Simulation summary

Crystal & Space group & Functional & Proportion of oxygen p states at the valence band edge [%] \\
\hline
PbCdOCl2 & P21/c & DFT-r2SCAN & 52 \\